crystal & symmetry & functional & result \\
\hline
Zn$_{2}$BeO$_{3}$ & Imm2 & r2SCAN meta-GGA & switching energy barrier ΔE (upper limit) 428 meV atom⁻¹; total-energy difference E(nonpolar reference) − E(polar) 333 meV atom⁻¹ \\
AuAlTe$_{2}$ & Cc & r2SCAN+rVV10 & switching energy barrier ΔE (upper limit) 29.1 meV atom⁻¹; polar double-well depth (upper bound) -37.1 meV atom⁻¹; total-energy difference E(nonpolar reference) − E(polar) 20.9 meV atom⁻¹ \\
Zn$_{2}$MnF$_{6}$ & R3 & r2SCAN+U & switching energy barrier ΔE (upper limit) 172 meV atom⁻¹; polar double-well depth (upper bound) 172 meV atom⁻¹; ideal polarisation reversal field (upper limit) 98.1 MV/cm; total-energy difference E(nonpolar reference) − E(polar) 172 meV atom⁻¹ \\
Au$_{2}$GeS$_{3}$ & Cmc2$_{1}$ & r2SCAN+rVV10 & switching energy barrier ΔE (upper limit) 102 meV atom⁻¹; polar double-well depth (upper bound) 102 meV atom⁻¹; total-energy difference E(nonpolar reference) − E(polar) 102 meV atom⁻¹ \\